Calculated properties

Sc4NiPd2Zn (space group R-3m, #166)
functional: mBEEF
unit cell volume (hexagonal axes, Z = 3): 424.3 Å³

ZnBr2 (space group I-42d, #122)
functional: r2SCAN meta-GGA
unit cell volume: 360.2 Å³
number of formula units Z: 4